Calculated properties

r²SCAN+rVV10 run on C₂₃H₂₂O₅ (No. 1) finished: unit cell volume = 440.5 Å³, number of atoms in the cell = 50
optB88-vdW run on tin disulfide (No. 166) finished: unit-cell volume (hexagonal axes) = 217.1 Å³, number of formula units Z = 3
DFT-PBEsol run on K₆AsBi (No. 187) finished: conventional cell volume = 323.3 Å³, number of formula units Z = 1
DFT (r2SCAN) run on Ra₂CrN₃ (No. 2) finished: volume of the conventional unit cell (12 atoms) = 231.7 Å³
rev-vdW-DF2 run on HfPt₂S₂Se₄ (No. 156) finished: unit cell volume (Z = 1) = 194.7 Å³, volume per atom = 21.63 Å³
r²SCAN+D3(BJ)-ATM run on MgY₂Au (No. 123) finished: unit cell volume = 98.82 Å³, number of atoms in the cell = 4, volume per atom = 24.71 Å³
DFT (r2SCAN) run on PbHg₂TeSSe (No. 4) finished: volume of the unit cell (Z = 2) = 381.2 Å³
DFT-PBE run on Hg2PBr (R3m) finished: unit cell volume (hexagonal axes, 12 atoms) = 381.5 Å³
DFT (r2SCAN) run on manganese tetraboride (No. 58) finished: unit cell volume (Z = 2) = 72.00 Å³, volume per atom = 7.200 Å³
PBE+D3(BJ) run on NaAuClI (No. 25) finished: conventional cell volume = 106.1 Å³, number of formula units Z = 1
DFT (r2SCAN) run on Pt3Pb2S2 (R-3m) finished: cell volume (hexagonal axes) = 459.3 Å³, number of atoms in the cell = 21
DFT (r2SCAN) run on Zr₆Cr₇ (No. 12) finished: volume of the unit cell (Z = 2) = 473.2 Å³
DFT (LDA) run on β-molybdenum monoboride (No. 63) finished: conventional cell volume = 80.37 Å³, number of formula units Z = 4
DFT-PBEsol run on TiMnGa₂ (No. 123) finished: unit cell volume = 55.65 Å³, number of formula units Z = 1, volume per atom = 13.91 Å³
DFT-PBE run on LuV₄Al₈ (No. 139) finished: unit cell volume (Z = 2) = 428.7 Å³, volume per atom = 16.49 Å³
MACE-MPA-0 (machine-learned potential) run on PbSn (No. 221) finished: unit cell volume (Z = 1) = 59.18 Å³
DFT (r2SCAN) run on Mg₂CuZn₂ (No. 36) finished: unit cell volume (Z = 4) = 325.6 Å³, volume per atom = 16.28 Å³
r²SCAN+rVV10 run on Cd₅S₂Se₃ (No. 5) finished: cell volume V = 539.7 Å³, number of formula units Z = 2
DFT-PBE run on DyFeB4 (Pbam) finished: cell volume V (24 atoms) = 226.3 Å³, volume per atom = 9.430 Å³
rev-vdW-DF2 run on demicheleite-(Cl) (BiSCl) (Pnma) finished: unit-cell volume (12 atoms) = 310.0 Å³, volume per atom = 25.83 Å³
r²SCAN+D3(BJ) run on molybdenum oxytetrachloride (No. 79) finished: cell volume V = 280.0 Å³, number of atoms in the cell = 12
r²SCAN+D3(BJ) run on C₆H₈P₂O₄ (No. 14) finished: volume of the conventional unit cell = 465.7 Å³, number of formula units Z = 2
HSE06+D3 run on sphene (calcium titanium silicate) (No. 15) finished: unit cell volume = 358.4 Å³, number of formula units Z = 4
DFT-PBEsol run on BaSr₂GaO (No. 123) finished: volume of the unit cell (Z = 1) = 137.5 Å³
DFT-PBE run on Nb₂CN (No. 74) finished: unit cell volume = 353.7 Å³, number of formula units Z = 8
PET-OMat-S (machine-learned potential) run on Mn₂IrCoGe₂ (No. 187) finished: unit cell volume (Z = 1) = 81.34 Å³
PET-OMat-S (machine-learned potential) run on PbHfS₃ (No. 161) finished: unit cell volume (hexagonal axes, 30 atoms) = 729.6 Å³
SevenNet-0 (machine-learned potential) run on Pb₃Se₂Te (No. 11) finished: volume of the unit cell = 382.5 Å³, number of formula units Z = 2
PET-OMat-S (machine-learned potential) run on Ta₇Mo (No. 166) finished: unit cell volume (hexagonal axes) = 429.9 Å³, number of atoms in the cell = 24
DFT (r2SCAN) run on LaAuS₂ (No. 166) finished: volume of the unit cell (hexagonal axes) = 374.2 Å³, number of atoms in the cell = 12
PBE+D3(BJ) run on gallium (No. 69) finished: unit cell volume (8 atoms) = 148.7 Å³
DFT-PBEsol run on YNbSe4 (I41/a) finished: unit cell volume (24 atoms) = 608.6 Å³, volume per atom = 25.36 Å³